Compound & Space group & Method & Result \\
\hline
AgCs$_{2}$ClF$_{8}$ & Immm & r2SCAN meta-GGA & volume of the conventional unit cell (24 atoms) 439.9 Å³; volume per atom 18.33 Å³ \\
Pt$_{4}$RuFe & Cmmm & BEEF-vdW & cell volume (12 atoms) 180.6 Å³ \\
Mg$_{2}$SeTe & P3m1 & rMS-RPBEl & volume of the conventional unit cell 123.9 Å³; number of atoms in the cell 4; volume per atom 30.97 Å³ \\
WO$_{3}$N$_{2}$H$_{4}$ & P3$_{2}$21 & r²SCAN+rVV10 & cell volume (Z = 3) 263.4 Å³ \\
TiV2Si6 & C222 & r2SCAN meta-GGA & unit-cell volume 233.3 Å³; number of formula units Z 2 \\
Al$_{3}$GaP$_{3}$Sb & Amm2 & r2SCAN meta-GGA & cell volume V 359.5 Å³; number of atoms in the cell 16 \\
BaNiAs & P-6m2 & DFT (PBEsol) & cell volume 69.15 Å³; number of atoms in the cell 3 \\
ZrCdAg2 & I-4m2 & r²SCAN-L & volume of the conventional unit cell (8 atoms) 154.6 Å³ \\
La2IrPd & Amm2 & DFT (PBEsol) & volume of the conventional unit cell 188.8 Å³; number of atoms in the cell 8; volume per atom 23.60 Å³ \\
Hg$_{3}$SnS$_{4}$ & P$\bar{4}$3m & DFT-LDA & volume of the conventional unit cell (8 atoms) 211.4 Å³; volume per atom 26.42 Å³ \\
HfAgSi2 & P4/nmm & SevenNet-l3i5 (machine-learned potential) & conventional cell volume (Z = 2) 136.6 Å³ \\
gamma-FeO$_{2}$H & Cmcm & r²SCAN+U+rVV10 & unit cell volume (16 atoms) 139.5 Å³ \\
Ni$_{3}$Ti$_{2}$ZrSi$_{3}$ & P3m1 & r2SCAN meta-GGA & cell volume V 133.8 Å³; number of atoms in the cell 9 \\
Ti$_{2}$SrBaO$_{6}$ & Pmm2 & DFT (PBEsol) & unit cell volume 122.9 Å³; number of atoms in the cell 10; volume per atom 12.29 Å³ \\
Zr2TiGeO8 & Cm & DFT-LDA & cell volume (24 atoms) 307.9 Å³ \\
Zn$_{2}$Li$_{3}$SbO$_{6}$ & C2/m & DFT-LDA & cell volume 221.8 Å³; number of formula units Z 2 \\